Calculations on BaPr2MnS5 (I4/mcm) with r²SCAN yield a hole eff. mass (ab plane) of 3.5 mₑ and a c-axis hole mass mh,c of 1.7 mₑ.
Calculations on K2NiCl6 (Fm-3m, no. 225) with r²SCAN+U+rVV10 shifted to the HSE06 gap yield a refractive index extrapolated to infinite wavelength of 2.20, a high-frequency dielectric constant of 4.82, an index of refraction at 589 nm of 2.83, a direct-transition absorption onset at α = 1 × 10⁴ cm⁻¹ of 2.21 eV, a computed excess of the optical onset over the energy gap of 0.69 eV and a direct-transition absorption onset at α = 10 × 10⁴ cm⁻¹ of 2.33 eV.
With r²SCAN, we obtain for IrPS (P213, no. 198) a frequency of the highest polar LO mode of 475 cm-1.
Calculations on HfVPt6 (P4/mmm, no. 123) with r²SCAN yield an ωp of 3.18 eV, a Fermi-surface rms average of vF of 3.62 ×10⁵ m/s, a product of resistivity and mean free path of 19.1 ×10⁻¹⁶ Ω m², a minimum plasma frequency of 3.11 eV, a maximum plasma frequency of 3.21 eV and a best-axis ρλ of 18.8 ×10⁻¹⁶ Ω m².
With r²SCAN, we obtain for TaV2 (P63/mmc, no. 194) a reflectance at 450 nm of 62 %, a reflectance at 550 nm of 64 %, a reflectance at 633 nm of 61 % and a reflectance at 650 nm of 61 %.
Calculations on a film of neodymium scandate (101) on barium tritelluride (001) with r²SCAN+rVV10 yield an ideal work of separation (W_sep) of 0.82 J m-2, a closest atomic contact across the interface of 2.41 Å and an interface dipole barrier of -1.52 eV.
With r²SCAN, we obtain for YPd4Au5 (C2/m, no. 12) a principal component of the electric field gradient at the yttrium site of 1.46 ×10²¹ V/m² and an electric field gradient asymmetry η at the yttrium nucleus of 0.41.
Calculations on C18H15NO3 (P-1, no. 2) with r²SCAN yield an Eg (r2SCAN, no SOC) of 2.66 eV.
With r²SCAN, we obtain for Pd12PtBi3 (P4/mmm, no. 123) a palladium 4d occupation number per atom of 9.3, an occupied Pd 4d band center relative to the Fermi level of -2.66 eV, a platinum 5d occupation number per atom of 9.1, an occupied Pt 5d band center relative to the Fermi level of -2.36 eV, a bismuth 6s occupation number per atom of 1.7 and an occupied Bi 6s band center relative to the Fermi level of -11.36 eV.
Calculations on a film of ditantalum nitride (10-10) on AlGaN2 (100) [wurtzite (11-20)] with r²SCAN+rVV10 yield a closest atomic contact across the interface of 2.01 Å and an interface dipole barrier of -0.41 eV.
Calculations on ScHf2NbO8 (I-4m2, no. 119) with HSE06 yield a me* of 1.10 mₑ.
With r²SCAN, we obtain for K5TaO4 (P4/nbm, no. 125) a magnetic moment of 0.00 μB per atom.
With r²SCAN, we obtain for ordered Sn0.5Ge0.5S0.25Se0.5Te0.25 (Pmm2, no. 25) a volumetric mass density of 5.498 g/cc, a nearest-neighbor distance averaged over all atoms of 2.712 Å, a lattice parameter a of 4.047 Å, a unit-cell edge length b of 5.974 Å, a unit-cell parameter c of 8.749 Å and an average distance from the Ge site to its 6 nearest neighbors of 2.997 Å.
With r²SCAN, we obtain for ZrNbCu2Ge4 (P4mm, no. 99) a principal component of the electric field gradient at the zirconium site of 1.11 ×10²¹ V/m², an electric field gradient asymmetry η at the zirconium nucleus of 0.00, a magnitude of the Zr quadrupole coupling constant of 4.71 MHz, a highest NQR transition frequency for Zr of 1.41 MHz, a principal component of the electric field gradient at the niobium site of -3.50 ×10²¹ V/m² and an electric field gradient asymmetry η at the niobium nucleus of 0.00.
With HSE06, we obtain for a Te-on-P substitution (TeP) in TiNi4P2 (P42/mnm, no. 136) (site fraction 1/8) an energy of substitution of 2.24 eV.
Calculations on Cu2CoF8 (P-1, no. 2) with r²SCAN+U+rVV10 yield a C11 of 131 GPa, a C12 of 49.8 GPa, a C13 of 69.6 GPa, a C22 of 75.5 GPa, a C23 of 49.3 GPa and a C33 of 127 GPa.
With r²SCAN, with independent particles, we obtain for ScZrRu2 (Fm-3m) an optical constant k of the film at 248 nm of 3.11 and a Re(ñ) of the film at 248 nm of 2.07.
Calculations on Sr4CrMoO8 (C2/m, no. 12) with r²SCAN+U yield a DOS effective mass md* of the conduction band of 7.0 mₑ, an effective conduction band density of states (300 K) of 4.6e+20 per cm³, an energy separation to the next conduction band of the same spin of 0.01 eV, a hole effective mass mh* of 6.5 mₑ, a density-of-states mass md* for holes of 6.3 mₑ and an effective density of states at the valence band edge at 300 K of 4e+20 per cm³.
Calculations on LaAsO3 (P21/m, no. 11) with r²SCAN yield a magnetic moment of 0.00 μB per atom.
With r²SCAN, we obtain for LiNbO3-type ZnSnO3 (R3c, no. 161) a V/N of 11.2 Å³/atom.
Calculations on HfMn3P2 (I4mm) (on the lattice of HfTi3P2) with GGA-PBEsol yield a lowest zone-center optical phonon frequency (negative if imaginary) of 90.35 cm-1.
With HSE06, we obtain for C5H5AgClN5O4 (P-1, no. 2) a computed electronic band gap of 4.30 eV.
Calculations on Y4CoPd3 (Pmm2, no. 25) with r²SCAN yield a DOS(EF) of 0.65 per eV per atom.
As measured, unstrained Pt (cubic, Fm-3m) has a density of 21.5 g/cm³ (298 K). Calculations on Pt (Fm-3m, no. 225) (+0.5% biaxial strain parallel to (110)) with r²SCAN yield a volumetric mass density of 21.11 g/cc, a nearest-neighbor distance averaged over all atoms of 2.768 Å, a shortest Pt–neighbor distance in the first coordination shell of 2.768 Å, a first-shell Pt bond distance (max.) of 2.800 Å and a strain along the (110) plane normal of -0.633 %.